With HSEsol, we obtain for MgCuAs [Pnma] a theoretical band gap of 0.18 eV.

With hybrid DFT (HSE06), we obtain for a sheet of AlBAs2 (on the lattice of AlBP2) a theoretical band gap of 2.13 eV.

With DFT (r2SCAN), we obtain for the (110) facet of BiPb [No. 123] (10.0 Å thick layer) a theoretical band gap of 0.00 eV.

Calculations on rock-salt KBr [Fm-3m] with GW (G0W0 from PBE) yield a theoretical band gap of 7.11 eV. Experimentally, KBr (Fm-3m) has a band gap of 7.4 eV (rock salt, mostly low-temperature values).

Calculations on BiNb2O8Y [No. 5] with DFT (r2SCAN) yield a theoretical band gap of 3.22 eV.

Calculations on GeMg8Sn3 [No. 221] with hybrid DFT (HSE06) yield a theoretical band gap of 0.39 eV.

Calculations on Ca3Y(BO3)3 [Amm2] with hybrid DFT (HSE06) yield a theoretical band gap of 6.06 eV.

With hybrid DFT (HSE06), we obtain for CsKO [No. 129] a theoretical band gap of 2.86 eV.

Calculations on PI3 (phosphorus triiodide) [No. 148] with hybrid DFT (HSE06) yield a theoretical band gap of 2.64 eV.

Calculations on Ba2Se4Si [No. 11] with r2SCANh yield a theoretical band gap of 3.44 eV.

With DFT-PBEsol, we obtain for TaAl3 (tantalum trialuminide) [No. 123] a theoretical band gap of 0.00 eV. Experiment gives TaAl3 (I4/mmm) a band gap of 0 eV (metallic, no gap).

Calculations on B2 cobalt aluminide (biaxially strained by +1.6% in the (001) plane) with DFT (r2SCAN) yield a theoretical band gap of 0.00 eV. As measured, unstrained CoAl (Pm-3m) has a band gap of 0 eV (metallic, no gap).

With evGW0, we obtain for CsF4La [No. 123] a theoretical band gap of 10.11 eV.

Calculations on zincblende gallium antimonide [No. 216] with r2SCANh yield a theoretical band gap of 1.01 eV. Experiment gives it a band gap of 0.67 eV (298 K).

With DFT-PBEsol, we obtain for rock-salt CaO [Fm-3m] (-0.8% uniaxial strain along [111]) a theoretical band gap of 3.50 eV. In experiments on unstrained CaO (Fm-3m), the band gap is 7.03 eV.

Calculations on rock-salt CaS [Fm-3m] (at 2 GPa) with PW91 yield a theoretical band gap of 2.21 eV. In the lab, CaS (Fm-3m) at ambient pressure shows a band gap of 4.41 eV.

With hybrid DFT (HSE06), we obtain for CuLiSe4W [No. 23] a theoretical band gap of 1.73 eV.

Calculations on AsB2N [No. 115] (at p = 3 GPa) with DFT (r2SCAN) (remark: doubtful: the gap is so narrow that the bands may be crossed or inverted) yield a theoretical band gap of 0.13 eV.

Calculations on GeNi4Sr4 [No. 156] with DFT (r2SCAN) yield a theoretical band gap of 0.00 eV.

Calculations on Ba2LaReO6 [I4/m] with hybrid DFT (HSE06) yield a theoretical band gap of 0.99 eV.

With DFT (LDA), we obtain for BaLi [No. 221] a theoretical band gap of 0.00 eV.

Calculations on CuLi [No. 123] with DFT-PBE yield a theoretical band gap of 0.00 eV.

Calculations on AgGa2Ti [No. 187] with DFT-PBEsol yield a theoretical band gap of 0.00 eV.

With DFT-PBE, we obtain for the (010) surface of PbSO3 [P21/m] (10.6 Å film) a theoretical band gap of 3.14 eV.